Formula; Functional; Remark; Film's through-thickness static dielectric constant κ
rhombohedral Al2O3(0001)/cubic Fe(111) interface; r2SCAN+rVV10; this method missed its lab check; 11.3
P42/nmc HfO2(001) on P-6m2 WC(10-10); r2SCAN+rVV10; this method missed its lab check; 16.4